{"compound": "LaRhSc", "space_group": "P4/nmm", "method": "r2SCAN", "energy above the convex hull [meV atom⁻¹]": 53, "E_coh per atom [eV per atom]": 5.13, "DOS at E_F [per eV per atom]": 1.14, "band value of the electronic specific heat coefficient [mJ/(mol K²)]": 8.07, "density [g cm⁻³]": 6.63}
{"compound": "InSbSe", "space_group": "Pm", "method": "r²SCAN+rVV10", "50 K vibrational entropy [J/(mol K)]": 26.7, "100 K vibrational entropy [J/(mol K)]": 57.9, "200 K vibrational entropy [J/(mol K)]": 102.0, "298 K vibrational entropy [J/(mol K)]": 130.5, "600 K vibrational entropy [J/(mol K)]": 181.8, "1000 K vibrational entropy [J/(mol K)]": 219.6}
{"compound": "O6RhSr3Y", "space_group": "R-3c", "method": "r2SCAN", "constant-volume heat capacity at 50 K [J/(mol K)]": 37, "constant-volume heat capacity at 100 K [J/(mol K)]": 106, "constant-volume heat capacity at 200 K [J/(mol K)]": 190, "constant-volume heat capacity at 298 K [J/(mol K)]": 228, "constant-volume heat capacity at 600 K [J/(mol K)]": 261, "constant-volume heat capacity at 1000 K [J/(mol K)]": 270}
{"compound": "Au2ScSn", "space_group": "Cmcm", "method": "r2SCAN", "energy above the convex hull [meV atom⁻¹]": 84, "E_coh per atom [eV per atom]": 4.13, "DOS at E_F [per eV per atom]": 0.27, "band value of the electronic specific heat coefficient [mJ/(mol K²)]": 2.48, "density [g cm⁻³]": 11.34, "E_form (SOC) [eV per atom]": -0.614}
{"compound": "Co3W", "space_group": "I4/mmm", "method": "r2SCAN", "energy above the convex hull [meV atom⁻¹]": 137, "E_coh per atom [eV per atom]": 5.40, "DOS at E_F [per eV per atom]": 0.57, "band value of the electronic specific heat coefficient [mJ/(mol K²)]": 5.36, "density [g cm⁻³]": 13.01, "E_form (SOC) [eV per atom]": 0.142}
{"compound": "CrHgIrO6", "space_group": "C2", "method": "r2SCAN", "energy above the convex hull [meV atom⁻¹]": 130, "E_coh per atom [eV per atom]": 4.19, "DOS at E_F [per eV per atom]": 0.14, "band value of the electronic specific heat coefficient [mJ/(mol K²)]": 2.97, "density [g cm⁻³]": 8.25, "E_form (SOC) [eV per atom]": -1.076}
{"compound": "ordered Hf1.5Ti0.5CS", "space_group": "P3m1", "method": "PBEsol+DMFT", "linear specific heat coefficient γ [mJ/(mol K²)]": 2.080}
{"compound": "O6Pd3Sr", "space_group": "Cmmm", "method": "r2SCAN", "50 K vibrational entropy [J/(mol K)]": 10, "100 K vibrational entropy [J/(mol K)]": 41, "200 K vibrational entropy [J/(mol K)]": 115, "298 K vibrational entropy [J/(mol K)]": 182, "600 K vibrational entropy [J/(mol K)]": 331, "1000 K vibrational entropy [J/(mol K)]": 453}
{"compound": "NdCuIn", "space_group": "P-62m", "method": "r2SCAN", "energy above the convex hull [meV atom⁻¹]": 0.0, "DOS at E_F [per eV per atom]": 0.58, "band value of the electronic specific heat coefficient [mJ/(mol K²)]": 4.11, "density [g cm⁻³]": 7.96}
{"compound": "LaWN3", "space_group": "R3c", "method": "r2SCAN", "constant-volume heat capacity at 50 K [J/(mol K)]": 20.5, "constant-volume heat capacity at 100 K [J/(mol K)]": 46.5, "constant-volume heat capacity at 200 K [J/(mol K)]": 78.5, "constant-volume heat capacity at 298 K [J/(mol K)]": 95.5, "constant-volume heat capacity at 600 K [J/(mol K)]": 115.0, "constant-volume heat capacity at 1000 K [J/(mol K)]": 121.0}
{"compound": "orthorhombic silver(I) thiocyanate (AgSCN)", "method": "r2SCAN", "constant-volume heat capacity at 50 K [J/(mol K)]": 34.0, "constant-volume heat capacity at 100 K [J/(mol K)]": 53.2, "constant-volume heat capacity at 200 K [J/(mol K)]": 70.4, "constant-volume heat capacity at 298 K [J/(mol K)]": 78.8, "constant-volume heat capacity at 600 K [J/(mol K)]": 88.8, "constant-volume heat capacity at 1000 K [J/(mol K)]": 94.0, "observed": "AgSCN (C2/c): heat capacity = 63 J/(mol K) (298 K)"}
{"compound": "Sr3NiZn3", "space_group": "C2/m", "method": "r2SCAN", "energy above the convex hull [meV atom⁻¹]": 35, "E_coh per atom [eV per atom]": 2.23, "DOS at E_F [per eV per atom]": 0.68, "band value of the electronic specific heat coefficient [mJ/(mol K²)]": 11.27, "density [g cm⁻³]": 4.59}
{"compound": "RhCuTe4", "space_group": "P2/m", "system": "at 4 GPa", "method": "PBEsol+DMFT", "linear specific heat coefficient γ [mJ/(mol K²)]": 5.862}
{"compound": "Pd2SiZn", "space_group": "Cmcm", "method": "r2SCAN", "energy above the convex hull [meV atom⁻¹]": 39, "E_coh per atom [eV per atom]": 4.10, "DOS at E_F [per eV per atom]": 0.23, "band value of the electronic specific heat coefficient [mJ/(mol K²)]": 2.12, "density [g cm⁻³]": 8.94}
{"compound": "AsMgNi2O6", "space_group": "P1", "method": "r²SCAN+U", "constant-volume heat capacity at 50 K [J/(mol K)]": 11, "constant-volume heat capacity at 100 K [J/(mol K)]": 51, "constant-volume heat capacity at 200 K [J/(mol K)]": 132, "constant-volume heat capacity at 298 K [J/(mol K)]": 179, "constant-volume heat capacity at 600 K [J/(mol K)]": 228, "constant-volume heat capacity at 1000 K [J/(mol K)]": 241}
{"compound": "Ag3Cl2F6Rh", "space_group": "C2/m", "method": "r2SCAN", "energy above the convex hull [meV atom⁻¹]": 0.0, "E_coh per atom [eV per atom]": 3.14, "DOS at E_F [per eV per atom]": 0.32, "band value of the electronic specific heat coefficient [mJ/(mol K²)]": 9.1, "density [g cm⁻³]": 5.21}